DFT results

| Formula | Symmetry | System | Theory | Remark | Result | measured |
|---|---|---|---|---|---|---|
| 4H-silicon carbide | - | N(C)-Cl(C) complex | r2SCAN | Cl_C–N_C(+4) may not be converged | (4+/3+) charge transition level above the VBM 0.82 eV | - |
| MoWCu2Sr4O12 | P4/m | - | r2SCAN+U | - | magnitude of the spin contribution to the copper magnetic moment in the presence of SOC 0.72 Bohr magnetons | - |
| SnPdSc | F-43m | neutral V(Sn), μ_Sn at the Sn-rich limit | r2SCAN | - | ΔE_f 2.75 eV | - |
| PtK2Te3O12 | R-3m | - | r2SCAN | - | bulk modulus K 117 GPa | - |
| P63/mmc MoSe2(0001) on P-3m1 SnS2(0001) | - | - | r2SCAN+rVV10 with HSE06 band edges | - | ΔE_v (film relative to the substrate) 2.03 eV; ΔE_c (film relative to the substrate) 1.15 eV | - |
| Ni4CaP3(103) slab | P4/mmm | without spin polarization | r2SCAN | - | E_surf 1.10 J/m^2 | - |
| Bi4CuTe7 | P-3m1 | - | r2SCAN+rVV10 | - | Fermi-level density of states g(E_F) in the presence of SOC 0.59 per eV per atom | - |
| romarchite (stannous oxide) | - | H(i)-K(Sn) complex | r2SCAN | - | pairing energy for (K(Sn)-H(i))^× from K(Sn)′ + H(i)^• (positive means attraction) 0.59 eV | - |
| Cs6SI2Cl2 | C2/m | - | HSE06 | - | theoretical minimum direct band gap 2.72 eV; theoretical band gap including spin-orbit coupling 2.72 eV; theoretical min. direct gap (incl. SOC) 2.72 eV | - |
| C7H7BF3KO | Pca21 | - | r2SCAN+rVV10 | - | in-plane electron mass 2.9 m_0; electron density-of-states effective mass 3.4 m_0; 300 K effective density of conduction-band states N_C 1.6e+20 cm^-3; energy offset of the second conduction band from the first 0.05 eV; effective hole mass in the layer plane 40 m_0; hole density-of-states effective mass 19 m_0 | - |
| Cu4MgGe2 | R-3m | - | r2SCAN | - | average partial charge on magnesium by Bader partitioning 1.63 e; average partial charge on copper by Bader partitioning -0.04 e; average partial charge on germanium by Bader partitioning -0.74 e | - |
| PdZrHfS6 | P1 | (010) in-plane biaxial strain of +2%, no out-of-plane cell relaxation | r2SCAN+D3(BJ) | - | hole effective mass (harmonic mean over directions) 0.710 m_0; strain energy 9.684 meV/atom; mean in-plane stress σ_∥ (positive = tensile) 3.724 GPa | - |
| Pb3SnRh2 | Pn-3m | - | PBEsol | doubtful | electronic DOS in a window of about ±0.4 eV centered on the Fermi energy 0.510 states/eV per atom; mixing energy relative to RhSn2 and RhPb2 in the Fm-3m structure 20.31 meV/atom | - |
| rhodium monoboride | P63/mmc | - | HSE06+SOC | - | intrinsic a-axis thermopower at room temperature 2 μV/K; intrinsic a-axis thermopower at 600 K 3 μV/K; intrinsic a-axis thermopower at 900 K 4 μV/K; undoped c-axis Seebeck coefficient at room temperature -2 μV/K; undoped c-axis Seebeck coefficient at 600 K -4 μV/K; undoped c-axis Seebeck coefficient at 900 K -7 μV/K | - |
| LiCdInO3 | P21/m | - | r2SCAN | - | formation energy from the elements -1.67 eV atom⁻¹ | - |
| Ag3SbSe4 | I-42m | electron transport | HSE06+SOC | - | absolute Seebeck coefficient S(T = 900 K) at doping level N = 1e+18 cm⁻³ -208 μV/K; absolute Seebeck coefficient S(T = 900 K) at doping level N = 1e+19 cm⁻³ -187 μV/K; absolute Seebeck coefficient S(T = 900 K) at doping level N = 1e+20 cm⁻³ -120 μV/K | - |
| indium(III) fluoride | R-3c | - | HSE06 | - | theoretical VBM–CBM gap 6.46 eV | band gap = 8.2 eV |
| Bi2IrCa | P4/nmm | - | r2SCAN+rVV10 | - | R(450 nm) 45 %; R(550 nm) 64 %; R(633 nm) 56 %; R(650 nm) 54 % | - |
| α-PbO2-type calcium chloride | - | Na(Ca), 1 out of 8 | r2SCAN | - | theoretical max. energy gap near E_F 6.110 eV; theoretical E_LUMO − E_HOMO 0.000 eV | undoped CaCl2 (Pnnm): band gap = 10.5 eV (single crystal, XPS and quantum yield) |
| Ca4S3Cl2 | C2/m | - | r2SCAN+rVV10 | - | effective hole mass parallel to b 0.94 m_0; effective mass of holes in the a direction 1.3 m_0; m_h* (⊥ ab plane) 33 m_0 | - |
| Au5Ca2Ge2 | P4/mmm | - | r2SCAN | - | imaginary part of the interband dielectric function at 0.5 eV 41; imaginary part of the interband dielectric function at 0.75 eV 56; imaginary part of the interband dielectric function at 1 eV 36; imaginary part of the interband dielectric function at 1.25 eV 28; imaginary part of the interband dielectric function at 1.5 eV 20; imaginary part of the interband dielectric function at 2 eV 14 | - |
| C12H26Cl2N6O12Pd | P-1 | - | r2SCAN | - | band gap E_g neglecting spin-orbit coupling (r2SCAN) 2.44 eV | - |
| YAgSe2 | P212121 | interstitial Y, in the growth that favours it most | r2SCAN with HSE06 band edges | further charges may be stable; From another starting structure this defect rearranged the whole cell, so a lower form exists, its energies are upper limits, and its levels may be wrong | midgap formation energy 3.12 eV | - |
| Hf4PtGa3 | Pmm2 | - | r2SCAN | - | unscreened intraband plasma energy 3.26 eV; smallest principal Drude plasma energy ħω_p 1.95 eV; energy of the lowest-lying plasmon 15.43 eV; −Re(ε)/Im(ε) at a wavelength of 633 nm 0.05; solar absorptance of an opaque sample 43 %; visible light transmission (VLT) through a 10 nm film 30 % | - |
| TiPdAu4 | P21/m | - | r2SCAN | - | absolute value of the nuclear quadrupole coupling constant of palladium 147 MHz; highest zero-field quadrupole resonance frequency of the Pd nuclei 44.0 MHz | - |
| HgCu2Ba3O6 | P4/mmm | - | HSE06 | - | theoretical VBM–CBM gap 1.76 eV | - |
| MoLaN3 | C2/c | - | r2SCAN | - | formation energy from the elements -1.10 eV atom⁻¹ | - |
| AlB2-type scandium diboride | - | uniaxially strained by -1.5% along [0001] | LDA | without LO-TO splitting | highest Γ-point phonon frequency 782 cm-1 | - |
| BeH2Br2 | C2/c | - | r2SCAN+rVV10 | - | m_e* along a 0.35 m_0; m_e*[010] 0.35 m_0 | - |
| Pb2SrS3 | Immm | - | r2SCAN+rVV10 | - | V_zz at the Sr nucleus -0.46 ×10²¹ V/m²; asymmetry parameter η of the Sr EFG tensor 0.08; absolute value of the nuclear quadrupole coupling constant of strontium 3.37 MHz; highest zero-field quadrupole resonance frequency of the Sr nuclei 0.561 MHz; V_zz at the Pb nucleus -2.42 ×10²¹ V/m²; asymmetry parameter η of the Pb EFG tensor 0.01 | - |
| tungsten diarsenide | C2/m | +1.2% (010) biaxial strain | r2SCAN | - | lowest optical-branch frequency at the BZ center (negative for an imaginary mode) 116.1 cm-1 | - |
| LiPd2Tl | I4/mmm | - | r2SCAN | - | occupation n_4d per Pd atom 9.4; centre of gravity of the occupied Pd 4d states with respect to the Fermi energy -2.73 eV; occupation n_6s per Tl atom 1.4; centre of gravity of the occupied Tl 6s states with respect to the Fermi energy -7.19 eV; occupation n_6p per Tl atom 2.1; centre of gravity of the occupied Tl 6p states with respect to the Fermi energy -2.99 eV | - |